formula & space group & functional & shear modulus μ [GPa] & elastic modulus [GPa] \\
\hline
Na3Sr4Al5 & P63/mmc & r2SCAN+rVV10 & 20 & 48 \\